First-principles data

AlCuLi2P2 (space group I-42d)
functional: r2SCAN
unit-cell volume: 357.1 Å³
number of atoms in the cell: 24